Task: estimate the rVV10 result for SnGeS3 (R-3).
Answer: unit cell volume (hexagonal axes, 30 atoms) 713.1 Å³